Q: What does HSE06 hybrid DFT give for ZrTiPt in I4mm?
A: The electronic density of states near the Fermi level (within about 0.2 eV) is 0.441 states/eV per atom and the average v_F is 6.170 10⁵ m/s.